First-principles data

PdZnAs (F-43m); HSE; density of states within about 0.4 eV of the Fermi level: 0.297 states/eV per atom
Xe (Im-3m, #229), at 2 GPa; HSE06+D3; volume: 49.6 Å³/atom
AlNSCl3 (P21/c); r²SCAN+rVV10; electron density of states mass: 15 m_e; effective density of conduction states at 300 K: 1.5e+21 per cm³; distance to the next conduction band: 0.00 eV; hole mass: 8.6 m_e; hole density of states mass: 14 m_e; effective density of valence states at 300 K: 1.3e+21 per cm³
Al7GaO12 (R-3, #148), O-site vacancy, site 18f at 0.0 0.16 0.25; HSE (remark: further charges may be stable); zero phonon line (hole capture at charge 0): 3.92 eV; relaxation energy (hole capture at charge 0): 1.53 eV; mean phonon energy (hole capture at charge 0): 68 meV; lower bound on the Huang Rhys factor (hole capture at charge 0): 22.4; classical barrier to nonradiative capture (hole capture at charge 0): 0.93 eV; emission peak if radiative (hole capture at charge 0): 2.38 eV
GeN6Ti2W (Cc, #9); r²SCAN; density: 6.53 g/cm³; cohesive energy: 5.88 eV/atom
RbAm(CO3)2 (C2/c); HSE; computed band gap: 3.27 eV
AgAuO2 (P21/c, #14); HSE06 + spin-orbit coupling; undoped conductivity over relaxation time (900 K): 0.00011 ×10¹⁸ per Ω m s
zinc-blende BeSe (F-43m, #216), Au-for-Be substitution, 1 in 27; DD-PBE0; computed widest gap near the Fermi level: 2.325 eV; largest spin moment on one atom: 0.213 μB; vs experiment: undoped BeSe (adamantine, F-43m): band gap = 4.3 eV (300 K)